How well do first-principles methods describe rock-salt TiN (Fm-3m)?

Melting point. Calculations give 3945 K with PET-MAD, by thermodynamic integration, by a universal potential and 3911 K with PET-MAD corrected by r2SCAN, by thermodynamic integration. Experiment gives 3223 K (NaCl type, congruent) and 2930 °C, or 3203 K (fcc).

C11. Calculations give 550.1 GPa with PET-MAD-S 1.6 (machine-learned potential), 649 GPa with HSE06, 641 GPa with PBE0, 642.9 GPa with GGA-PBEsol, 639 GPa with r2SCANh, 493 GPa with vdW-DF2, 630 GPa with r2SCAN+rVV10, 594.8 GPa with PET-OMAD-S (machine-learned potential), 694 GPa with LDA, 683 GPa with revPBE+D3, 616.5 GPa with r²SCAN, 578.5 GPa with GGA-PBE, 566.1 GPa with optPBE-vdW and 648 GPa with PBE+D3. Experiment gives 625 GPa (cubic) and 631 GPa (cubic).

C44. Calculations give 177.7 GPa with r²SCAN, 171 GPa with revPBE+D3, 169.6 GPa with WC, 161 GPa with BEEF-vdW, 163.7 GPa with GGA-PBE, 177.8 GPa with LDA, 161.6 GPa with revPBE, 169.9 GPa with GGA-PBEsol, 152 GPa with vdW-DF2, 187 GPa with PBE0, 173 GPa with OFR2, 126 GPa with SevenNet-l3i5 (machine-learned potential), 187 GPa with HSE06 and 164 GPa with PBE+rVV10L. In the lab it is 163 GPa (cubic).

Resistivity at 300 K. Calculations give 16.48 μΩ cm with phonons alone in r2SCAN, at 300 K, 16.85 μΩ cm with r²SCAN and 14.17 μΩ cm with GGA-PBEsol. In the lab it is 22 μΩ cm (298 K), 21.7 μΩ cm (bulk) and 25 μΩ cm (rock-salt).

Plasma energy. Calculations give 7.963 eV with r2SCAN+D3(BJ), 7.504 eV with optPBE-vdW, 7.655 eV with GGA-PBE, 7.564 eV with optB88-vdW, 7.875 eV with AM05, 7.861 eV with r²SCAN, 7.917 eV with GGA-PBEsol, 8.007 eV with LDA, 7.488 eV with RPBE, 7.86 eV with r2SCAN, from the Fermi surface, 7.85 eV with r2SCAN, from the optical spectrum, 7.562 eV with revPBE, 7.878 eV with MS-PBEl and 7.676 eV with rev-vdW-DF2. Measurements give 7 eV.

Lattice thermal conductivity at 300 K. Calculations give 90 W/(m K) with r²SCAN. Experiment gives 29 W/(m K) (thermal conductivity, cubic, 298 K), 29.3 W/(m K) (thermal conductivity) and 28.9 W/(m K) (thermal conductivity, 293 K).

Entropy at 300 K. Calculations give 28.22 J/(K mol TiN) with LDA, 30.28 J/(K mol TiN) with PET-OMAD-S (machine-learned potential), 29.4 J/(K mol TiN) with GGA-PBEsol and 29.98 J/(K mol TiN) with r²SCAN. Experiment gives 30.3 J/(mol K) (standard entropy, B1, 298.15 K), 7.24 cal/(mol K) (standard entropy, 298 K, nonstoichiometric compound), 30 J/(mol K) (standard entropy, cubic, 298 K) and 30.24 J/(mol K) (standard entropy, osbornite, 298 K).

Transverse speed of sound. Calculations give 5.803 km/s with RPBE+SOC, 5.77 km/s with BLYP, 6.032 km/s with GGA-PBEsol, 5.87 km/s with BEEF-vdW, 5.95 km/s with optB88-vdW, 5.357 km/s with PET-OMat-S (machine-learned potential), 5.334 km/s with PET-MAD-S 1.6 (machine-learned potential), 5.9 km/s with GGA-PBE, 3.707 km/s with CHGNet 0.3.0 (machine-learned potential), 6.04 km/s with vdW-DF-cx, 5.514 km/s with MACE-MPA-0 (machine-learned potential), 5.7 km/s with vdW-DF2, 6.143 km/s with LDA and 6.094 km/s with r²SCAN. Measurements give 5.72 km/s (Brillouin scattering).

Cohesive energy. Calculations give 7 eV/atom with GGA-PBE, 6.36 eV/atom with the RPA on formation and cohesion (on PBE's orbitals), 6.45 eV/atom with the RPA on formation and cohesion (on r2SCAN's orbitals), 6.88 eV/atom with r2SCAN+rVV10, 6.33 eV/atom with the RPA on formation and cohesion (on PBEsol's orbitals), 6.68 eV/atom with r²SCAN and 6.45 eV/atom with RPA, on the r2SCAN structure. Experiment gives 6.6 eV per atom (NaCl type), 6.7 eV per atom (rock-salt) and 6.63 eV per atom (cubic, atomization energy from thermochemical data at 298 K).

Thermal expansion at 300 K. Calculations give 5.603 10⁻⁶/K with PET-OMAD-S (machine-learned potential), 7 10⁻⁶/K with r2SCAN, quasi-harmonic to first order, 6.065 10⁻⁶/K with LDA, 6.527 10⁻⁶/K with GGA-PBEsol, 7 10⁻⁶/K with r²SCAN, 7.1 10⁻⁶/K with fully quasi-harmonic phonons in HSE06 (with r2SCAN's k-mesh correction) and 6.9 10⁻⁶/K with first-order quasi-harmonic phonons in HSE06 (with r2SCAN's k-mesh correction). Measurements give 9.35 10⁻⁶/K (δ, 293 to 1273 K), 9.3 10⁻⁶/K (cubic) and 9.5 10⁻⁶/K (sodium chloride structure).